DFT results

titanyl nitrate (P31) by r2SCAN+U+rVV10 => cell volume V 308.4 Å³, number of atoms in the cell 30
magnesium orthovanadate (Cmce) by DFT-r2SCAN => unit cell volume 569.4 Å³, number of atoms in the cell 52